Calculated properties

cassiterite (SnO2), (001) plane strained biaxially by -0.5% by MS2 => mean electron mass 0.19 m_e; vs experimental value: unstrained SnO2 (P42/mnm): electron mass 0.3 m_e (density-of-states)
hexagonal Cs2Mo3O9(SeO3) (P6_3) by r2SCAN, of the electrons alone, at long wavelengths => refractive index 2.002, birefringence 0.243